Simulation summary

BeAl2SnP4 (space group #82) | r2SCAN | unit-cell volume: 324.2 Å³ | number of formula units Z: 2 | volume per atom: 20.26 Å³
LiCo2O4 (space group #10) | r2SCAN | unit-cell volume (7 atoms): 64.12 Å³
Mg2ZnCd5O8 (space group #8) | r2SCAN | unit-cell volume: 465.7 Å³ | number of formula units Z: 2
TaOSe (space group #65) | LDA | unit-cell volume (12 atoms): 191.0 Å³ | volume per atom: 15.91 Å³
CuAlSi2N4 (space group #7) | r2SCAN | unit-cell volume: 158.2 Å³ | number of atoms in the cell: 16
MgCdSn2Sb4 (space group #82) | PBEsol | unit-cell volume: 548.6 Å³ | number of atoms in the cell: 16
KNa2B3O6 (space group P21/c) | r2SCAN | unit-cell volume: 580.8 Å³ | number of formula units Z: 4
ScAg2Zn (space group #225) | PET-MAD-S 1.6 (machine-learned potential) | unit-cell volume (16 atoms): 277.8 Å³
CaIrRuGe2 (space group #119) | revTPSS | unit-cell volume: 178.3 Å³ | number of atoms in the cell: 10 | volume per atom: 17.83 Å³
ordered Hf0.25Ti0.75Si (space group #47) | r2SCAN | unit-cell volume (8 atoms): 121.4 Å³ | volume per atom: 15.17 Å³
TiMo (space group #74) | r²SCAN+SOC | unit-cell volume (Z = 4): 127.7 Å³
L12 PtPd3 (space group Pm-3m) | PBEsol | unit-cell volume: 58.53 Å³ | number of atoms in the cell: 4
RbSb4F13 (space group #82) | r2SCAN | unit-cell volume: 603.7 Å³ | number of formula units Z: 2
ScCo3Si2 (space group #191) | r2SCAN | unit-cell volume (6 atoms): 75.42 Å³ | volume per atom: 12.57 Å³
Ti2NbRh3 (space group P4/mmm) | vdW-DF3-opt1 | unit-cell volume (Z = 1): 89.07 Å³
ErPdGa2 (space group Cmcm) | r2SCAN | unit-cell volume (Z = 4): 286.9 Å³ | volume per atom: 17.93 Å³
Pb2SeTe (space group #166) | PBEsol | unit-cell volume (hexagonal axes): 367.6 Å³ | number of formula units Z: 3 | volume per atom: 30.64 Å³
Mg3P2 (space group #12) | HSE06 | unit-cell volume: 595.6 Å³ | number of formula units Z: 6
YNi4P2 (space group #136) | PBEsol | unit-cell volume (14 atoms): 175.0 Å³ | volume per atom: 12.50 Å³
ordered GaTe0.5Se0.5 (space group #186) | r²SCAN+rVV10 | unit-cell volume: 219.8 Å³ | number of atoms in the cell: 8 | volume per atom: 27.47 Å³
Li2CS2O (space group Cc) | PBEsol | unit-cell volume: 356.1 Å³ | number of formula units Z: 4
Zr2CoNiBi2 (space group P-4m2) | r2SCAN | unit-cell volume: 119.8 Å³ | number of atoms in the cell: 6
ZnIn2SnN4 (space group #121) | PBE0 | unit-cell volume (Z = 2): 231.3 Å³
KPbCr2F9 (space group Pnma) | r²SCAN+U | unit-cell volume (Z = 4): 740.0 Å³